Computed values

1. VP2O7 in Fdd2: DFT-r2SCAN cell volume 1026 Å³, number of atoms in the cell 80
2. WMo2Ge6 in Fmmm: DFT-PBEsol conventional cell volume 534.0 Å³, number of atoms in the cell 36, volume per atom 14.83 Å³
3. Ta₂V₂WCr in P4mm, No. 99: HISS unit cell volume 88.97 Å³, number of atoms in the cell 6, volume per atom 14.83 Å³
4. PtAu3 in I4/mmm: EAM (force field) volume of the unit cell (16 atoms) 275.8 Å³, volume per atom 17.24 Å³
5. ordered Hf₀.₇₅Zr₀.₂₅GeSb in I4mm, No. 107: MS1 cell volume V 490.3 Å³, number of atoms in the cell 24, volume per atom 20.43 Å³
6. Co31Pt9Cu6Ge2 in P3m1: DFT-r2SCAN conventional cell volume (Z = 1) 574.1 Å³
7. WMoO₆ in P42₁2, No. 90: CHGNet 0.3.0 (machine-learned potential) (remark: doubtful) cell volume V 232.4 Å³, number of formula units Z 2
8. Sc2O3 in P6/mmm: MACE-MPA-0 (machine-learned potential) unit cell volume (5 atoms) 76.19 Å³
9. BiTiRuO₆ in P312, No. 149: DFT-r2SCAN unit-cell volume 113.7 Å³, number of atoms in the cell 9
10. Re₅B₆ in P6₃/mmc, No. 194: DFT-r2SCAN conventional cell volume 222.0 Å³, number of formula units Z 2
11. GeSiO4 in P-421m: rigid-ion Morse (force field) volume of the unit cell 106.6 Å³, number of formula units Z 2
12. C10H8N2 in P21/c: r2SCAN+rVV10 unit cell volume (40 atoms) 402.8 Å³
13. Hf₅NbCN₅ in P3m1, No. 156: DFT-PBE unit cell volume 140.6 Å³, number of atoms in the cell 12
14. Mn₃₁TcN₃₂ in I4/mmm, No. 139: DFT-r2SCAN unit-cell volume (128 atoms) 1183 Å³, volume per atom 9.240 Å³
15. ZnSn₂Sb₂ in P6₃/mmc, No. 194: r2SCAN+rVV10 unit cell volume (10 atoms) 292.4 Å³, volume per atom 29.24 Å³
16. CaAl₂O₄ in Fd-3m, No. 227: DFT-r2SCAN unit cell volume (56 atoms) 602.0 Å³
17. In₂AlAs₃ in I-4m2, No. 119: MACE-MPA-0 (machine-learned potential) unit cell volume (12 atoms) 328.7 Å³, volume per atom 27.40 Å³
18. Cu₂NBr in C2, No. 5: DFT (LDA) unit cell volume 121.4 Å³, number of formula units Z 2, volume per atom 15.18 Å³
19. Li3Ca4IrN4 in Pmmm: DFT-r2SCAN unit-cell volume 188.8 Å³, number of atoms in the cell 12
20. Ra₂ZnF₆ in P-3m1, No. 164: PET-MAD-S 1.6 (machine-learned potential) unit-cell volume 144.6 Å³, number of formula units Z 1
21. YPdRhGe₂ in I-4m2, No. 119: PET-OMat-S (machine-learned potential) unit-cell volume 180.6 Å³, number of atoms in the cell 10, volume per atom 18.06 Å³
22. NiSn in P63/mmc: OFR2 unit cell volume (4 atoms) 67.16 Å³, volume per atom 16.79 Å³
23. PtPdCo₂ in Cmmm, No. 65: DFT-PBEsol unit cell volume 102.5 Å³, number of formula units Z 2
24. Hf₂PdZn₃ in P6/mmm, No. 191: DFT-r2SCAN cell volume V 199.4 Å³, number of formula units Z 2
25. ordered Ga₀.₂₅In₀.₇₅Sb₀.₆₂₅P₀.₁₂₅As₀.₂₅ in Cm, No. 8: MACE-MPA-0+D3(BJ) (machine-learned potential) cell volume 976.6 Å³, number of atoms in the cell 32
26. Ta2NbN3 in Pmc21: DFT-PBE unit cell volume 138.6 Å³, number of atoms in the cell 12
27. Ca₂AuSb in I4₁/amd, No. 141: r2SCAN+rVV10 conventional cell volume 480.8 Å³, number of atoms in the cell 16
28. TlSnF₃ in R3m, No. 160: DFT-r2SCAN cell volume (hexagonal axes) 311.4 Å³, number of formula units Z 3
29. AgCu₂NbSe₄ in P-42m, No. 111: r2SCAN+rVV10 conventional cell volume 192.6 Å³, number of formula units Z 1
30. PrRe₂Si₂ in Imma, No. 74: DFT-PBE cell volume (Z = 4) 367.0 Å³
31. HgBe₃S₂Te₂ in Cm, No. 8: PET-OMat-S (machine-learned potential) unit cell volume (Z = 4) 725.6 Å³
32. Re₃As₇ in Im-3m, No. 229: DFT-PBEsol cell volume 669.6 Å³, number of formula units Z 4